YZn11Al (space group C2/m) by r²SCAN → resistivity at 300 K of a square wire 8 nm wide in r2SCAN, with any correction for spin-orbit coupling 20.2 μΩ cm, Drude lifetime of the electrons at 300 K in r2SCAN, with any correction for spin-orbit coupling 10.9 fs, phonon-limited resistivity at 77 K by Ziman's formula in r2SCAN, with any correction for spin-orbit coupling 2.54 μΩ cm, plasma energy in r2SCAN, with any correction for spin-orbit coupling 5.72 eV, rise of the phonon-limited resistivity with temperature at 300 K in r2SCAN, with any correction for spin-orbit coupling 0.353 % per K, ratio of the highest to the lowest resistivity by direction in r2SCAN, with any correction for spin-orbit coupling 1.61
Sr2Zn7 (space group R-3m) by r²SCAN → resistivity at 300 K of a square wire 8 nm wide in r2SCAN, with any correction for spin-orbit coupling 47.4 μΩ cm, Drude lifetime of the electrons at 300 K in r2SCAN, with any correction for spin-orbit coupling 6.4 fs, phonon-limited resistivity at 77 K by Ziman's formula in r2SCAN, with any correction for spin-orbit coupling 8.64 μΩ cm, plasma energy in r2SCAN, with any correction for spin-orbit coupling 4.26 eV, rise of the phonon-limited resistivity with temperature at 300 K in r2SCAN, with any correction for spin-orbit coupling 0.345 % per K, ratio of the highest to the lowest resistivity by direction 2.05